DFT results

Task: estimate the HSE12s result for Mg₂LaBiO₆ (R3) (R3 ordered phase, 25% dissimilar pairs) (remark: doubtful: it includes the strain energy of another functional's geometry).
Answer: energy relative to the R3 ordering with 100% unlike pairs 38.42 meV/atom